[r²SCAN with spin–orbit coupling] half-Heusler SnCoTa, hole transport (remark: The undoped crystal's own electrons and holes change the coefficient by 10 μV/K or more up to 10¹⁸ per cm³ at 900 K, and the second set's often at heavier doping and lower temperature too. Those values hang on the gap, and on giving electrons and holes the same relaxation time. HSE06 gives these bands a gap of 1.44 eV): S at carrier concentration 1e+18 cm⁻³ and T = 900 K = 544 μV K⁻¹, S at carrier concentration 1e+19 cm⁻³ and T = 900 K = 675 μV K⁻¹, S at carrier concentration 1e+20 cm⁻³ and T = 900 K = 483 μV K⁻¹, S at carrier concentration 1e+21 cm⁻³ and T = 900 K = 288 μV K⁻¹